Simulation summary

formula; space group; functional; result
Cd3HgS2Se2; P3m1; PET-OMat-S (machine-learned potential); "unit cell volume (8 atoms) 225.7 Å³; volume per atom 28.21 Å³"
AlAu6Y; C2/m; r²SCAN; "unit cell volume (Z = 2) 292.8 Å³; volume per atom 18.30 Å³"
AgInPdSc; F-43m; r²SCAN; "unit cell volume (Z = 4) 291.8 Å³; volume per atom 18.24 Å³"
MgZr3; Cmcm; HSE06; "unit cell volume 367.6 Å³; number of formula units Z 4"
As4Mg3Na2Sn; Cm; r²SCAN+rVV10; unit cell volume (Z = 2) 479.0 Å³
Au5Pt6Zn; P-6m2; PET-MAD-S 1.6 (machine-learned potential); "unit cell volume 193.9 Å³; number of atoms in the cell 12; volume per atom 16.16 Å³"
CdHg3Te4; P-43m; Stillinger-Weber (force field); "unit cell volume 270.1 Å³; number of atoms in the cell 8"
Au5Pd; R32; MACE-MPA-0 (machine-learned potential); unit cell volume (hexagonal axes, Z = 3) 316.9 Å³
Al6FeGa2; P-62m; PBEsol; unit cell volume (9 atoms) 138.6 Å³
SrZnSi; P63/mmc; LDA; "unit cell volume (12 atoms) 268.6 Å³; volume per atom 22.38 Å³"
Ni3Cu2Ge; Cmmm; HSEsol; "unit cell volume 131.7 Å³; number of atoms in the cell 12; volume per atom 10.98 Å³"
LiYBr2; P63/mmc; r²SCAN; "unit cell volume 183.6 Å³; number of formula units Z 2"